Computed values

* orthorhombic HgCd2Te2Se (Cmc21): HSE06 calculated min. direct gap 1.01 eV, bandgap calculated with spin–orbit coupling (SOC) 0.78 eV, calculated direct band gap with SOC 0.78 eV
* SrCo3Ga2 (P6/mmm): r2SCAN density of states at the Fermi level 0.61 per eV per atom
* LuNiAl2 (Cmcm): BLYP mean density of states in a window of roughly ±0.2 eV centred on E_F 0.423 states/eV per atom
* orthorhombic YPd5Hg4 (Cmmm), (0 1 0) facet: r2SCAN workfunction 4.16 eV
* rhombohedral TlPb4Sb3O13 (R3m): r2SCAN energy separation between the two highest valence bands 0.00 eV
* monoclinic CuAuSe2S2 (P21/m): r2SCAN shifted to the HSE06 gap index of refraction at 20° to the a-axis for a wavelength of 589 nm 3.48, n_b(589 nm) 4.11, n(589 nm) at 17° from c 5.69
* TaCo2Al5 (I4/mmm): PET-OMat-S (machine-learned potential) lowest zone-center optical phonon frequency (negative if imaginary) 127.5 cm^-1
* monoclinic ZrTe4 (P21/m): r2SCAN calculated band gap E_g 0.43 eV
* tetragonal Ni21Zn2B20 (I4/mmm), B_Ni–Ni_B double antisite, charge: 0: r2SCAN formation energy of a close antisite pair 1.47 eV
* tetragonal Sr2As (I4/mmm), P substituting for As, 1 in 10: HSE06 calculated occupied-unoccupied gap 0.134 eV
* tetragonal RbZnP (P4/nmm): PBEsol (remark: doubtful: the k-mesh, or the interpolation on it, may be too coarse) lowest zone-center optical phonon frequency (negative if imaginary) 44.16 cm^-1
* monoclinic Rb2VI5 (Cm): r2SCAN+U+rVV10 E_hull 65 meV per atom, mass density 3.98 g/cm³, formation energy with SOC -1.080 eV atom⁻¹